| crystal | symmetry | method | result |
|---|---|---|---|
| monoclinic K3Tl2PtO6 (potassium thallium platinum oxide) | C2/m | DFT (r2SCAN) | first-neighbor distance r(Pt–O) 2.04 Å; first-neighbor distance r(Tl–O) 2.42 Å; first-neighbor distance r(K–O) 2.64 Å |
| tetragonal PuNiAsN | P4/nmm | DFT (r2SCAN) | first-neighbor distance r(Pu–N) 2.25 Å; first-neighbor distance r(Ni–As) 2.32 Å |
| rhombohedral Li4BiSc3S8 (lithium bismuth scandium sulfide) | R-3m | DFT (r2SCAN) | first-neighbor distance r(Li–S) 2.59 Å; first-neighbor distance r(Sc–S) 2.60 Å; first-neighbor distance r(Bi–S) 2.74 Å |
| monoclinic ZnV3O8 (zinc vanadium oxide) | P21/m | r2SCAN+U | first-neighbor distance r(V–O) 1.63 Å; first-neighbor distance r(Zn–O) 1.94 Å |
| trigonal intermetallic Mg6Au10Zn | P-31m | DFT (r2SCAN) | first-neighbor distance r(Mg–Au) 2.71 Å; NN Au–Au separation 2.74 Å; first-neighbor distance r(Au–Zn) 2.74 Å |
| monoclinic intermetallic Rh6Ir2Pt | C2/m | DFT (r2SCAN) | NN Rh–Rh separation 2.66 Å; first-neighbor distance r(Rh–Ir) 2.68 Å; first-neighbor distance r(Rh–Pt) 2.71 Å |
| monoclinic CsKPbSe2 (cesium potassium lead selenide) | C2/m | r2SCAN+rVV10 | first-neighbor distance r(Pb–Se) 2.69 Å; first-neighbor distance r(K–Se) 3.13 Å; first-neighbor distance r(Cs–Se) 3.56 Å |
| Li6AtBr5 | C2/m | DFT (r2SCAN) | first-neighbor distance r(Li–Br) 2.64 Å; first-neighbor distance r(Li–At) 2.97 Å |
| trigonal intermetallic TiTaNb | P3m1 | DFT (r2SCAN) | first-neighbor distance r(Ta–Nb) 2.79 Å; first-neighbor distance r(Ti–Nb) 2.84 Å |
| rhombohedral Rb3Er3PuS8 (rubidium erbium plutonium sulfide) | R-3m | r2SCAN+rVV10 | first-neighbor distance r(Pu–S) 2.70 Å; first-neighbor distance r(Er–S) 2.72 Å; first-neighbor distance r(Rb–S) 3.31 Å |
| monoclinic Co5Si (cobalt silicide) | C2/m | DFT (r2SCAN) | first-neighbor distance r(Co–Si) 2.37 Å; NN Co–Co separation 2.40 Å |
| SrSc2Pd9 | R-3m | DFT (r2SCAN) | NN Pd–Pd separation 2.59 Å; first-neighbor distance r(Sc–Pd) 3.02 Å; first-neighbor distance r(Sr–Pd) 3.07 Å |